DFT results

Al<sub>4</sub>Pt<sub>7</sub>Pd<sub>5</sub> (space group Amm2) by WC → density of states within about 0.4 eV of the Fermi level 0.573 states/eV per atom
CoPd7 (space group C2/m) by GGA-PBEsol → density of states within about 0.4 eV of the Fermi level 1.409 states/eV per atom, spin polarisation near the Fermi level -34.90 %, largest spin moment on one atom 2.164 μB
Pt<sub>5</sub>S<sub>3</sub>Se<sub>5</sub>Te<sub>2</sub> (space group P3m1) by optB86b-vdW → density of states within about 0.4 eV of the Fermi level 0.310 states/eV per atom
ZrSiP<sub>2</sub> (space group P1), As replacing P (As<sub>P</sub>) (next to 1 Si), 1 in 14 by BEEF-vdW → density of states within about 0.4 eV of the Fermi level 0.097 states/eV per atom